First-principles data

compound & symmetry & method & highest Γ-point phonon frequency of the simulation cell [1/cm] \\
\hline
W2Al2S7O & Imm2 & r2SCAN meta-GGA & 817.0 \\
potassium trichloride & R$\bar{3}$m & r2SCAN meta-GGA & 273.0 \\